DFT results

HfRhPtIn (I-4m2), (100) facet, 6.3 Å thick layer
functional: MACE-MPA-0 (machine-learned potential)
surface energy: 1.38 J/m2

Ti5Si3N (P63/mcm), (10-12) surface
functional: r²SCAN
surface energy: 2.28 J/m2

Ti<sub>4</sub>BeN<sub>2</sub> (Cmcm), (131) facet
functional: PBEsol
surface energy: 2.51 J/m2

NaTi<sub>2</sub>O<sub>4</sub> (Pnma), (001) facet
functional: r²SCAN
surface energy: 0.84 J/m2

CaNbO<sub>3</sub> (Pnma), (101) facet
functional: PBEsol
surface energy: 1.29 J/m2

NiCuAl2 (Fm-3m), (110) surface, 6.2 Å film
functional: vdW-DF2
remark: doubtful: it includes the strain energy of another functional's geometry
surface energy: 0.75 J/m2

Zr7N8 (P-1), (-212) surface
functional: r²SCAN
surface energy: 1.42 J/m2

YRhAu<sub>2</sub> (I-4m2), (100) facet, 10.4 Å thick layer
functional: HSE06
remark: doubtful: it includes the strain energy of another functional's geometry
surface energy: 1.34 J/m2

In<sub>3</sub>Sn<sub>3</sub>Sb<sub>2</sub> (P-4m2), (100) facet
functional: r²SCAN
surface energy: 0.53 J/m2

Ca<sub>4</sub>CoN<sub>4</sub> (I4/m), (100) facet
functional: r²SCAN
remark: perhaps lowered by a distortion
surface energy: 0.40 J/m2

Sr2PI (R-3m), (0001) surface
functional: r²SCAN
surface energy: 0.35 J/m2

Y2RuIr (P4/mmm), (110) surface
functional: r²SCAN
surface energy: 1.67 J/m2

Sc3NbBe4Si4 (P-3m1), (0001) surface
functional: r²SCAN
surface energy: 2.03 J/m2

YTiNb2S6 (P6322), (11-20) surface
functional: r²SCAN
surface energy: 0.95 J/m2

LiSiB<sub>6</sub> (Imma), (112) facet
functional: r²SCAN
remark: perhaps lowered by a distortion
surface energy: 2.08 J/m2

Cu3AsSe3S (Cm), (22-3) surface
functional: r²SCAN
surface energy: 0.30 J/m2

Rh<sub>3</sub>In<sub>4</sub> (R-3m), (0001) facet, 21.7 Å thick layer
functional: r²SCAN
surface energy: 1.09 J/m2

barium sulfate (BaSO<sub>4</sub>) (I4<sub>1</sub>/amd), (114) facet
functional: r²SCAN
remark: perhaps lowered by a distortion
surface energy: 0.48 J/m2

Be<sub>2</sub>TeSe (P-4m2), (100) facet
functional: r²SCAN
surface energy: 0.45 J/m2

V<sub>7</sub>Cr (I4/mmm), (100) facet, 8.3 Å thick layer
functional: r²SCAN
surface energy: 2.70 J/m2

tetragonal bilayer strontium ruthenate, (001) facet, top layer O, then Sr
functional: r²SCAN
surface energy: 0.74 J/m2

B<sub>4</sub>As<sub>3</sub>S<sub>4</sub> (P-3), (10-12) facet
functional: r²SCAN+rVV10
surface energy: 0.48 J/m2

Ag<sub>6</sub>Cd (R-3), (10-10) facet
functional: r²SCAN
surface energy: 0.90 J/m2

Ag2Pd(NO2)4 (P21/c), (010) surface, ending in Ag over O (out of NO2), O, NO (out of NO2), N, O and Pd
functional: r²SCAN
surface energy: 0.30 J/m2